Simulation summary

r²SCAN run on B2 CoSc finished: mean formation energy of a set of vacancies = 1.93 eV
r²SCAN run on Zn2AcSr in Fm-3m finished: mean formation energy of a set of vacancies = 1.19 eV
GGA-PBEsol run on Sn4Y5 in Pnma finished: mean formation energy of a set of vacancies = 1.65 eV
r²SCAN run on Ni2YGe3 in I4/mmm finished: mean formation energy of a set of vacancies = 1.28 eV
r²SCAN run on Sr2AlGe3 in Pnma finished: mean formation energy of a set of vacancies = 1.15 eV
r²SCAN run on Al4CoPr in Pmma finished: mean formation energy of a set of vacancies = 1.34 eV
r²SCAN run on Ir13Fe3 in Im-3m finished: mean formation energy of a set of vacancies = 1.96 eV
r²SCAN run on Fe2W3Si3 in P63/mcm finished: mean formation energy of a set of vacancies = 1.65 eV